Calculated properties

PBEsol predicts that hcp cobalt (space group P63/mmc, hexagonal) has a current weighted mean free path at 300 K of 57 nm and a currents spin polarisation towards the majority of 85 %.
r2SCAN gives rhombohedral CdAl4As4S (space group R3m, rhombohedral) (remark: signs depend on the cell's orientation) an electrons' part of the Pockels coefficient (r33) of 2.11 pm/V, an electrons' part of the Pockels coefficient (r22) of -1.38 pm/V, an electrons' part of the Pockels coefficient (r51) of -1.04 pm/V and an electrons' part of the Pockels coefficient (r13) of -1.05 pm/V.